Computed values

## Co₂NiGa₂ (Cmcm)
r2SCAN meta-GGA results
states at the Fermi level: 0.47 per eV per atom

## amorphous silicon magnesium oxynitride (Mg/(Si+Mg) = 0.38, N/(N+O) = 0.55)
r2SCAN+rVV10 results
remark: a learned potential made the glass
Cahill-Pohl minimum thermal conductivity at 300 K: 1.4 W/(m K)
Cahill-Pohl minimum thermal conductivity at high temperature: 1.9 W/(m K)
longitudinal speed of sound: 8.14 km/s
transverse speed of sound: 4.65 km/s